Calculated properties

Within SevenNet-0 (machine-learned potential), Ta3CuAu2Zn6 (space group Cmmm) is found to have a unit-cell volume (Z = 2) of 375.6 Å³.

Within GGA-PBEsol, CsKSiH6 (space group F-43m) is found to have a conventional cell volume of 529.4 Å³ and a number of atoms in the cell of 36.

Within MACE-MPA-0 (machine-learned potential), intermetallic LaCdGa3 (space group F222) is found to have a unit cell volume of 438.0 Å³ and a number of atoms in the cell of 20.

HfSSe (space group P-6m2) was studied in optB88-vdW, where its unit cell volume (6 atoms) equals 142.9 Å³ and its volume per atom equals 23.82 Å³.

U2Fe3Si (uranium iron silicide) (space group P63/mmc) was studied in r²SCAN, where its unit cell volume equals 179.6 Å³ and its number of formula units Z equals 2.

Within r²SCAN, Au2SnSb (gold tin antimonide) (space group Pmmm) is found to have a volume of the unit cell (Z = 1) of 92.44 Å³.

AlSi3C4 (space group P-43m) was studied in r²SCAN, where its unit cell volume (Z = 1) equals 86.16 Å³.

Within LDA, intermetallic Co2Sn3Pb (space group Fmm2) is found to have a unit cell volume of 427.4 Å³ and a number of formula units Z of 4.